Computed values

U₃Na₂Po₆ (C2/m, No. 12); r2SCAN+rVV10; U 6d contribution to N(E_F) in states per eV per U atom: 0.19; U 5f contribution to N(E_F) in states per eV per U atom: 1.18; Po 6p contribution to N(E_F) in states per eV per Po atom: 0.18